Computed values

Q: What does r²SCAN with HSE06 band edges give for interstitial Al in Li3AlN2 (Ia-3) (remark: further charges may be stable)?
A: The transition level ε(2+/+) measured from the VBM is 3.75 eV, the transition level ε(2+/+) measured down from the CBM is 0.40 eV, the transition level ε(+/0) measured from the VBM is 4.08 eV and the transition level ε(+/0) measured down from the CBM is 0.07 eV.

Q: What does r2SCAN meta-GGA give for N on O's site next to interstitial H in cubic Y2O3 (Ia-3)?
A: The transition level ε(4+/3+) measured from the VBM is 0.23 eV, the transition level ε(3+/0) measured from the VBM is 0.41 eV and the transition level ε(0/2-) measured from the VBM is 3.71 eV.

Q: What does DD-RSH-CAM give for a V(N) center in Sr3P6O6N8 (P-3) (site 6g at 0.03 0.33 0.39) (remark: further charges may be stable)?
A: The transition level ε(+/-) measured from the VBM is 4.09 eV, the transition level ε(+/-) measured down from the CBM is 3.28 eV, the transition level ε(-/2-) measured from the VBM is 5.42 eV, the transition level ε(-/2-) measured down from the CBM is 1.95 eV, the transition level ε(2-/3-) measured from the VBM is 5.95 eV and the transition level ε(2-/3-) measured down from the CBM is 1.42 eV.

Task: estimate the HSE06 hybrid DFT result for a F(O) center in BaMgO2 (P4/nmm) (site 2c at 0.25 0.25 0.66).
Answer: transition level ε(+/0) measured from the VBM 4.17 eV and transition level ε(+/0) measured down from the CBM 0.02 eV

Task: estimate the r²SCAN with HSE06 band edges result for Li on Ca's site in Ca2PdO4 (Pbam) (remark: further charges may be stable).
Answer: transition level ε(0/-) measured from the VBM 0.47 eV and transition level ε(0/-) measured down from the CBM 1.97 eV

Q: What does r²SCAN+rVV10 with HSE06 band edges give for a La(Ba) center in CaAl2Si2-type BaMg2As2 (P-3m1)?
A: The transition level ε(+/0) measured from the VBM is 1.64 eV and the transition level ε(+/0) measured down from the CBM is 0.03 eV.

Q: What does r²SCAN with HSE06 band edges give for an O(i) center in Zn2SiO4-III?
A: The transition level ε(+/0) measured from the VBM is 1.35 eV, the transition level ε(+/0) measured down from the CBM is 3.36 eV, the transition level ε(0/-) measured from the VBM is 2.67 eV, the transition level ε(0/-) measured down from the CBM is 2.03 eV, the transition level ε(-/2-) measured from the VBM is 3.91 eV and the transition level ε(-/2-) measured down from the CBM is 0.80 eV.

In the lab, ZnS (phase not stated) shows a defect level above the valence band of 550 meV (for P, acceptor).
Task: estimate the r²SCAN with HSE06 band edges result for P on S's site in ZnS (P3m1) (site 1a at 0 0 0.09).
Answer: transition level ε(0/-) measured from the VBM 1.08 eV and transition level ε(0/-) measured down from the CBM 2.30 eV

Task: estimate the HSE06 hybrid DFT result for a V(Se) center in Rb2Pd3Se4 (Fddd) (remark: further charges may be stable).
Answer: transition level ε(+/0) measured from the VBM 0.12 eV and transition level ε(+/0) measured down from the CBM 1.50 eV

Q: What does HSE06 hybrid DFT give for a V(Sr) center in SrCaSe2 (P4/nmm)?
A: The transition level ε(2+/-) measured from the VBM is 0.63 eV, the transition level ε(2+/-) measured down from the CBM is 2.36 eV, the transition level ε(-/2-) measured from the VBM is 0.65 eV and the transition level ε(-/2-) measured down from the CBM is 2.34 eV.

Q: What does r²SCAN with HSE06 band edges give for a Mg(Cu) center in Y3Cu3Sb4 (I-43d)?
A: The transition level ε(+/0) measured from the VBM is 0.62 eV and the transition level ε(+/0) measured down from the CBM is 0.01 eV.

Q: What does r²SCAN with HSE06 band edges give for a W(Zn) center in ZnInGaO4 (R3m) (remark: further charges may be stable)?
A: The transition level ε(4+/3+) measured from the VBM is 2.08 eV.

Q: What does HSE06 hybrid DFT give for a N(O) center in monoclinic HfO2?
A: The transition level ε(4+/2+) measured from the VBM is 1.26 eV, the transition level ε(4+/2+) measured down from the CBM is 4.43 eV, the transition level ε(2+/-) measured from the VBM is 1.71 eV and the transition level ε(2+/-) measured down from the CBM is 3.97 eV.

Task: estimate the HSE06 hybrid DFT result for a H(i) center in chalcopyrite-type ZnSiP2.
Answer: transition level ε(+/-) measured from the VBM 1.34 eV and transition level ε(+/-) measured down from the CBM 0.65 eV

Q: What does HSE06 hybrid DFT give for vanadium on the Al site in BaAl(BO3)F2 (P-62c)?
A: The transition level ε(-/2-) measured from the VBM is 8.17 eV and the transition level ε(-/2-) measured down from the CBM is 0.13 eV.

Task: estimate the r²SCAN with HSE06 band edges result for F on Se's site in Cu3Ga3SiSe8 (P-4) (site 4h at 0.25 0.25 0.39).
Answer: transition level ε(+/0) measured from the VBM 1.25 eV, transition level ε(+/0) measured down from the CBM 0.74 eV, transition level ε(0/-) measured from the VBM 1.69 eV and transition level ε(0/-) measured down from the CBM 0.29 eV

Q: What does r²SCAN+rVV10 with HSE06 band edges give for a Li(Sr) center in Sr6SeS5 (C2/m) (site 8j at 0.25 0.33 0.75)?
A: The transition level ε(0/-) measured from the VBM is 0.68 eV and the transition level ε(0/-) measured down from the CBM is 2.67 eV.

Task: estimate the r2SCAN meta-GGA result for the (Sc(Si)–P(C)) defect complex in 4H-SiC.
Answer: transition level ε(+/0) measured from the VBM 0.06 eV

Q: What does HSE06 hybrid DFT give for O vacancy in CuNbO3 (C2/m) (site 4i at 0.13 0 0.44) (remark: further charges may be stable)?
A: The transition level ε(2+/0) measured from the VBM is 1.44 eV and the transition level ε(2+/0) measured down from the CBM is 0.76 eV.

Q: What does HSE06 hybrid DFT give for the (Fe(Ga)–C(O)) defect complex in monoclinic Ga2O3?
A: The transition level ε(3+/+) measured from the VBM is 2.42 eV, the transition level ε(3+/+) measured down from the CBM is 1.76 eV, the transition level ε(+/0) measured from the VBM is 2.69 eV, the transition level ε(+/0) measured down from the CBM is 1.50 eV, the transition level ε(0/-) measured from the VBM is 3.42 eV and the transition level ε(0/-) measured down from the CBM is 0.77 eV.

Q: What does r²SCAN with HSE06 band edges give for a Sb(Ge) center in gamma-Ge3N4 (Fd-3m) (site 16d at 0.5 0.5 0.5)?
A: The transition level ε(+/0) measured from the VBM is 3.41 eV and the transition level ε(+/0) measured down from the CBM is 0.03 eV.

Q: What does r²SCAN with HSE06 band edges give for a Co(Al) center in wurtzite AlN (P63mc)?
A: The transition level ε(2+/+) measured from the VBM is 0.54 eV, the transition level ε(2+/+) measured down from the CBM is 5.05 eV, the transition level ε(+/0) measured from the VBM is 1.21 eV, the transition level ε(+/0) measured down from the CBM is 4.39 eV, the transition level ε(0/-) measured from the VBM is 2.51 eV and the transition level ε(0/-) measured down from the CBM is 3.09 eV.

Q: What does HSE06 hybrid DFT give for N on S's site in Cu2MoS4 (P-42m)?
A: The transition level ε(0/-) measured from the VBM is 0.67 eV and the transition level ε(0/-) measured down from the CBM is 1.15 eV.

Task: estimate the r²SCAN with HSE06 band edges result for a Pm(Ti) center in TiGeO4 (P21/c) (remark: further charges may be stable; 4f levels left out).
Answer: transition level ε(0/-) measured from the VBM 0.53 eV and transition level ε(0/-) measured down from the CBM 2.70 eV

Q: What does r2SCAN meta-GGA give for the (Si(Zr)–Sc(Zr)) defect complex in monoclinic ZrO2 (P21/c) (remark: the host may rearrange around Sc_Zr–Si_Zr(+1))?
A: The transition level ε(+/0) measured from the VBM is -0.06 eV.

Task: estimate the r²SCAN with HSE06 band edges result for interstitial H in Li8Nb2O9 (P-1).
Answer: transition level ε(+/-) measured from the VBM 3.39 eV and transition level ε(+/-) measured down from the CBM 1.55 eV

Q: What does HSE06 hybrid DFT give for a V(Mo) center in WMoS4 (Amm2) (remark: further charges may be stable)?
A: The transition level ε(0/-) measured from the VBM is 0.41 eV, the transition level ε(0/-) measured down from the CBM is 1.13 eV, the transition level ε(-/2-) measured from the VBM is 0.83 eV, the transition level ε(-/2-) measured down from the CBM is 0.70 eV, the transition level ε(2-/3-) measured from the VBM is 1.42 eV and the transition level ε(2-/3-) measured down from the CBM is 0.12 eV.

Task: estimate the r²SCAN with HSE06 band edges result for a V(O) center in Na2UO2(P2O7) (Pna21) (site 4a at 0.22 0.53 0.25) (remark: further charges may be stable).
Answer: transition level ε(2+/+) measured from the VBM 1.10 eV, transition level ε(2+/+) measured down from the CBM 3.21 eV, transition level ε(+/0) measured from the VBM 2.94 eV and transition level ε(+/0) measured down from the CBM 1.36 eV

Q: What does r²SCAN with HSE06 band edges give for a V(Li) center in LiCuCO3 (P21/c) (remark: further charges may be stable)?
A: The transition level ε(0/-) measured from the VBM is 0.81 eV and the transition level ε(0/-) measured down from the CBM is 2.76 eV.

Task: estimate the HSE06 hybrid DFT result for interstitial C in Al4CO4 (Cmc21).
Answer: transition level ε(-/2-) measured from the VBM 4.68 eV and transition level ε(-/2-) measured down from the CBM 0.51 eV

Q: What does HSE06 hybrid DFT give for an I(Te) center in SiAsTe3 (R-3) (remark: further charges may be stable)?
A: The transition level ε(+/-) measured from the VBM is 1.00 eV and the transition level ε(+/-) measured down from the CBM is 0.03 eV.

Task: estimate the DD-RSH-CAM result for a C(N) center in CdGaON (Pca21).
Answer: transition level ε(+/0) measured from the VBM 0.84 eV, transition level ε(+/0) measured down from the CBM 1.23 eV, transition level ε(0/-) measured from the VBM 1.65 eV and transition level ε(0/-) measured down from the CBM 0.43 eV